- Cu2NiTe4 [Imma]: DFT (r2SCAN) Cu–Te nearest-neighbor distance 2.52 Å, Ni–Te nearest-neighbor distance 2.59 Å
- YOF [Fddd]: r2SCAN shifted to the HSE06 gap n (E ∥ a, λ = 589 nm) 1.71, RI at 589 nm (along b) 1.74, refractive index along the c axis at 589 nm 1.75 [expt.: YOF (orthorhombic): refractive index 1.76 (at 589 nm)]
- Ca2Sb [I4/mmm, No. 139], temperature: 600 K: r2SCAN+rVV10 median mean free path Λ of thermal energy carriers 10 nm, median phonon group velocity (heat-carrying modes) 2.5 km s⁻¹, median lifetime of the phonons responsible for heat conduction 4.0 ps
- Li3CuNi2O6 [C2/m, No. 12]: r2SCAN+U energy above the convex hull 25 meV/atom, density ρ 4.88 g/cm3
- Nb4H3Se2S6 [P-6m2, No. 187]: r2SCAN+rVV10 (remark: the magnetic order is undecided) total magnetic moment per atom 0.05 μB per atom
- CdSiBr6 [R-3, No. 148]: hybrid DFT (HSE06) computed direct gap Eg,dir 2.259 eV
- PX-phase PbTiO3: r2SCAN+SOC spin-orbit-induced spin splitting in the valence band 0.00 meV, valence-band spin-splitting coefficient α 0.00 eV Å, conduction-band spin splitting Δc 0.00 meV, linear spin-splitting coefficient of the conduction band 0.00 eV Å
- Sr2AlNbO6 [Fm-3m], at 300 K: DFT (r2SCAN) size of cubic forces relative to harmonic forces in per cent for classical thermal motion 12, percentage share of four-phonon interactions in the scattering of heat-conducting phonons 17, tunnelling contribution as a percentage of thermal conductivity 9